* OSn (Pmn2_1): rev-vdW-DF2 volume of the unit cell 76.17 Å³, number of atoms in the cell 4
* NbO6SnSr2 (P4/mmm): GGA-PBEsol unit cell volume 133.8 Å³, number of formula units Z 1, volume per atom 13.38 Å³
* Ag3Ge3Sc2 (Amm2): r²SCAN volume of the conventional unit cell (Z = 4) 585.9 Å³, volume per atom 18.31 Å³
* FeTaO4 (F222): HSE volume of the conventional unit cell (Z = 4) 295.6 Å³, volume per atom 12.32 Å³
* CsSe20Zr18 (Pmm2): r²SCAN volume of the unit cell 1716 Å³, number of atoms in the cell 78, volume per atom 22.00 Å³
* AlNaS6Si2 (P3_2): r²SCAN volume of the conventional unit cell 690.9 Å³, number of formula units Z 3
* H3NaO6Se2 (P2_1/c): r²SCAN+D3 unit cell volume (24 atoms) 277.0 Å³, volume per atom 11.54 Å³
* 1T-S2Ta: LDA unit-cell volume 53.94 Å³, number of formula units Z 1
* Pb2ZrSnO6 (R3m): LDA cell volume V (hexagonal axes, Z = 3) 414.6 Å³
* AuCo2CuPt4 (P4mm): r²SCAN volume of the unit cell 113.1 Å³, number of formula units Z 1, volume per atom 14.14 Å³
* CdHgS2 (P3m1): PET-OMAD-S (machine-learned potential) volume of the conventional unit cell 100.1 Å³, number of formula units Z 1, volume per atom 25.03 Å³
* AlN (P-6m2): rev-vdW-DF2 volume of the conventional unit cell (4 atoms) 47.88 Å³